formula & symmetry & theory & result \\
\hline
AgBa2Sn6 & P-3m1 & r²SCAN & electrons per atom (filled shells, Sn 5p) 2.8; band centre from the Fermi level (filled shells, Sn 5p) -2.80 eV \\
GeIrV2 & P2_1/m & r²SCAN & electrons per atom (filled shells, Ge 4p) 3.1; band centre from the Fermi level (filled shells, Ge 4p) -4.57 eV \\
C2H6Cl4STe & P2_1/c & r2SCAN+rVV10 & electrons per atom (filled shells, Te 5p) 2.7; electrons per atom (filled shells, S 3p) 4.0; electrons per atom (filled shells, Cl 3p) 5.4; band centre from the valence band top (filled shells, Cl 3p) -2.21 eV \\
Au2Ca2InPd5 & P4/mbm & r²SCAN & electrons per atom (filled shells, Pd 4d) 9.5; band centre from the Fermi level (filled shells, Pd 4d) -2.48 eV; electrons per atom (filled shells, Au 5d) 9.7; band centre from the Fermi level (filled shells, Au 5d) -4.79 eV; electrons per atom (filled shells, In 5s) 1.3; band centre from the Fermi level (filled shells, In 5s) -5.75 eV \\
Cl8Ga2PbU & P2/m & r2SCAN+rVV10 & electrons per atom (filled shells, U 6d) 2.1; electrons per atom (filled shells, U 5f) 2.8; band centre from the valence band top (filled shells, U 5f) -0.86 eV; electrons per atom (filled shells, Cl 3p) 5.3; band centre from the valence band top (filled shells, Cl 3p) -3.20 eV \\
BaAl2TeO6 & C2/c & r²SCAN & electrons per atom (filled shells, Ba 5p) 5.9; band centre from the valence band top (filled shells, Ba 5p) -10.39 eV; electrons per atom (filled shells, Al 3p) 0.7; band centre from the valence band top (filled shells, Al 3p) -3.74 eV; electrons per atom (filled shells, Te 5s) 1.4; band centre from the valence band top (filled shells, Te 5s) -8.23 eV \\
K3NaSn3Se8 & P4/nbm & r2SCAN+rVV10 & electrons per atom (filled shells, K 3p) 6.0; band centre from the valence band top (filled shells, K 3p) -12.99 eV; electrons per atom (filled shells, Sn 5s) 1.3; band centre from the valence band top (filled shells, Sn 5s) -7.47 eV; electrons per atom (filled shells, Sn 5p) 2.1; electrons per atom (filled shells, Se 4p) 4.7 \\
Al5IrLaPt & Imm2 & r²SCAN & electrons per atom (filled shells, La 5d) 2.1; band centre from the Fermi level (filled shells, La 5d) -2.45 eV; electrons per atom (filled shells, La 4f) 0.2; band centre from the Fermi level (filled shells, La 4f) -1.55 eV; electrons per atom (filled shells, Ir 5d) 8.2; band centre from the Fermi level (filled shells, Ir 5d) -3.28 eV \\
C6H4BClFIO2 & P-1 & r2SCAN+rVV10 & electrons per atom (filled shells, O 2p) 4.8; band centre from the valence band top (filled shells, O 2p) -3.92 eV; electrons per atom (filled shells, I 5p) 3.8; band centre from the valence band top (filled shells, I 5p) -3.34 eV; electrons per atom (filled shells, Cl 3p) 5.4; band centre from the valence band top (filled shells, Cl 3p) -1.95 eV \\
BaK2Pb4 & C2/c & r²SCAN & electrons per atom (filled shells, Pb 6p) 2.9; band centre from the Fermi level (filled shells, Pb 6p) -1.71 eV \\
Ca4MnO5 & I4/m & r2SCAN+U & electrons per atom (filled shells, Mn 3d) 5.2; band centre from the valence band top (filled shells, Mn 3d) -2.58 eV; electrons per atom (filled shells, O 2p) 5.4; band centre from the valence band top (filled shells, O 2p) -2.24 eV \\
Al4Fe5Ti & P4/mmm & r²SCAN & electrons per atom (filled shells, Ti 3d) 2.9; band centre from the Fermi level (filled shells, Ti 3d) -2.02 eV; electrons per atom (filled shells, Fe 3d) 7.0; band centre from the Fermi level (filled shells, Fe 3d) -2.00 eV; electrons per atom (filled shells, Al 3p) 2.4; band centre from the Fermi level (filled shells, Al 3p) -3.91 eV \\
Au2Ga2La & I4/mmm & r²SCAN & electrons per atom (filled shells, La 5d) 2.0; band centre from the Fermi level (filled shells, La 5d) -2.42 eV; electrons per atom (filled shells, La 4f) 0.2; band centre from the Fermi level (filled shells, La 4f) -1.79 eV; electrons per atom (filled shells, Au 5d) 9.5; band centre from the Fermi level (filled shells, Au 5d) -5.22 eV \\
BiGeF7 & P21 & r²SCAN & electrons per atom (filled shells, Ge 4p) 0.7; band centre from the valence band top (filled shells, Ge 4p) -4.58 eV; electrons per atom (filled shells, F 2p) 5.6; band centre from the valence band top (filled shells, F 2p) -2.43 eV \\
InSb2Ti5 & I4/mcm & r²SCAN & electrons per atom (filled shells, Sb 5s) 1.5; band centre from the Fermi level (filled shells, Sb 5s) -10.46 eV; electrons per atom (filled shells, Sb 5p) 3.8; band centre from the Fermi level (filled shells, Sb 5p) -3.84 eV \\
ZrGa3 & Pm-3m & r²SCAN & electrons per atom (filled shells, Zr 4d) 3.3; band centre from the Fermi level (filled shells, Zr 4d) -3.03 eV; electrons per atom (filled shells, Ga 4s) 1.1; band centre from the Fermi level (filled shells, Ga 4s) -6.85 eV; electrons per atom (filled shells, Ga 4p) 2.0; band centre from the Fermi level (filled shells, Ga 4p) -4.27 eV \\
Nb2Ru2In & Cmcm & r²SCAN & electrons per atom (filled shells, Nb 4d) 4.1; band centre from the Fermi level (filled shells, Nb 4d) -2.82 eV; electrons per atom (filled shells, Ru 4d) 7.3; band centre from the Fermi level (filled shells, Ru 4d) -2.88 eV; electrons per atom (filled shells, In 5s) 1.0; band centre from the Fermi level (filled shells, In 5s) -7.05 eV \\
Ga2LaNi2Sc & P-3m1 & r²SCAN & electrons per atom (filled shells, Ni 3d) 8.8; band centre from the Fermi level (filled shells, Ni 3d) -1.81 eV; electrons per atom (filled shells, Ga 4s) 1.3; band centre from the Fermi level (filled shells, Ga 4s) -6.54 eV; electrons per atom (filled shells, Ga 4p) 2.5; band centre from the Fermi level (filled shells, Ga 4p) -2.26 eV \\
Al4Ga3PdSr2 & P-4m2 & r²SCAN & electrons per atom (filled shells, Pd 4d) 9.4; band centre from the Fermi level (filled shells, Pd 4d) -3.40 eV; electrons per atom (filled shells, Ga 4s) 1.1; band centre from the Fermi level (filled shells, Ga 4s) -6.78 eV; electrons per atom (filled shells, Ga 4p) 2.6; band centre from the Fermi level (filled shells, Ga 4p) -2.90 eV \\
AlPt2Sr2 & C2/c & r²SCAN & electrons per atom (filled shells, Pt 5d) 9.3; band centre from the Fermi level (filled shells, Pt 5d) -3.29 eV; electrons per atom (filled shells, Al 3p) 2.5; band centre from the Fermi level (filled shells, Al 3p) -2.69 eV \\
Pt4Cu3Si & I4/mmm & r²SCAN & electrons per atom (filled shells, Pt 5d) 9.1; band centre from the Fermi level (filled shells, Pt 5d) -3.65 eV; electrons per atom (filled shells, Cu 3d) 9.7; band centre from the Fermi level (filled shells, Cu 3d) -2.51 eV; electrons per atom (filled shells, Si 3p) 2.8; band centre from the Fermi level (filled shells, Si 3p) -5.68 eV \\
Ag3In2Mg3 & Pmmn & r²SCAN & electrons per atom (filled shells, Ag 4d) 9.8; band centre from the Fermi level (filled shells, Ag 4d) -5.37 eV; electrons per atom (filled shells, In 5s) 1.5; band centre from the Fermi level (filled shells, In 5s) -5.98 eV; electrons per atom (filled shells, In 5p) 3.1; band centre from the Fermi level (filled shells, In 5p) -3.05 eV \\
Co2Ge2MgY & P-3m1 & r²SCAN & electrons per atom (filled shells, Y 4d) 2.2; band centre from the Fermi level (filled shells, Y 4d) -2.39 eV; electrons per atom (filled shells, Co 3d) 8.0; band centre from the Fermi level (filled shells, Co 3d) -1.84 eV; electrons per atom (filled shells, Ge 4s) 1.5; band centre from the Fermi level (filled shells, Ge 4s) -9.25 eV \\
Br6In2U & P2_1/c & r2SCAN+U & electrons per atom (filled shells, In 5s) 2.0; band centre from the valence band top (filled shells, In 5s) -1.99 eV; electrons per atom (filled shells, In 5p) 0.8; electrons per atom (filled shells, U 6d) 2.2; electrons per atom (filled shells, U 5f) 2.8; band centre from the valence band top (filled shells, U 5f) -0.80 eV \\
RhSn & P2_13 & r²SCAN & electrons per atom (filled shells, Rh 4d) 8.5; band centre from the Fermi level (filled shells, Rh 4d) -2.47 eV; electrons per atom (filled shells, Sn 5s) 1.3; band centre from the Fermi level (filled shells, Sn 5s) -8.19 eV; electrons per atom (filled shells, Sn 5p) 2.5; band centre from the Fermi level (filled shells, Sn 5p) -4.16 eV \\
C8H18N4O5 & C2 & r2SCAN+rVV10 & electrons per atom (filled shells, N 2p) 3.6; band centre from the valence band top (filled shells, N 2p) -6.16 eV \\
cubic Cl6K2Sn & - & r2SCAN+rVV10 & electrons per atom (filled shells, K 3p) 6.0; band centre from the valence band top (filled shells, K 3p) -11.57 eV; electrons per atom (filled shells, Sn 5s) 1.0; band centre from the valence band top (filled shells, Sn 5s) -7.76 eV; electrons per atom (filled shells, Sn 5p) 1.8; electrons per atom (filled shells, Cl 3p) 5.5 \\
BiMgRbSe3 & P2_1/m & r2SCAN+rVV10 & electrons per atom (filled shells, Rb 4p) 6.0; band centre from the valence band top (filled shells, Rb 4p) -10.43 eV; electrons per atom (filled shells, Bi 6s) 2.0; band centre from the valence band top (filled shells, Bi 6s) -9.78 eV; electrons per atom (filled shells, Bi 6p) 2.3; electrons per atom (filled shells, Se 4p) 5.0 \\
F6H3OV & P-1 & r2SCAN+rVV10 & electrons per atom (filled shells, V 3d) 2.6; band centre from the valence band top (filled shells, V 3d) -3.31 eV; electrons per atom (filled shells, O 2p) 4.9; band centre from the valence band top (filled shells, O 2p) -4.24 eV; electrons per atom (filled shells, H 1s) 0.4; band centre from the valence band top (filled shells, H 1s) -6.58 eV \\
Pd4Pt4Cu & I4/mmm & r²SCAN & electrons per atom (filled shells, Pd 4d) 9.2; band centre from the Fermi level (filled shells, Pd 4d) -2.77 eV; electrons per atom (filled shells, Pt 5d) 9.0; band centre from the Fermi level (filled shells, Pt 5d) -3.13 eV; electrons per atom (filled shells, Cu 3d) 9.8; band centre from the Fermi level (filled shells, Cu 3d) -2.08 eV \\
perovskite MnO3Sn & Pnma & r2SCAN+U & electrons per atom (filled shells, Mn 3d) 5.2; band centre from the valence band top (filled shells, Mn 3d) -2.14 eV; electrons per atom (filled shells, Sn 5s) 0.6; band centre from the valence band top (filled shells, Sn 5s) -7.32 eV; electrons per atom (filled shells, Sn 5p) 0.9; band centre from the valence band top (filled shells, Sn 5p) -4.82 eV \\
K4B10O15(OH)4 & C2/c & r²SCAN & electrons per atom (filled shells, K 3p) 6.0; band centre from the valence band top (filled shells, K 3p) -11.05 eV; electrons per atom (filled shells, H 1s) 0.4; band centre from the valence band top (filled shells, H 1s) -6.39 eV; electrons per atom (filled shells, B 2p) 1.1; band centre from the valence band top (filled shells, B 2p) -5.03 eV \\